compound & symmetry & system & method & work function Φ [eV] \\
\hline
InMg3(10-11) & P6_3/mmc, hexagonal & 2 Mg termination above MgIn & r2SCAN & 3.69 \\
La2Fe2P2N & C2/m & (110) surface, 10.4 Å film & HSE06 & 1.93 \\
In3Sr(10-10) & P6_3/mmc, hexagonal & Sr termination above In & r2SCAN & 3.06 \\
AlCuGa2Sr(100) & I-4m2, tetragonal & 8.4 Å thin film & MS-B86bl & 3.55 \\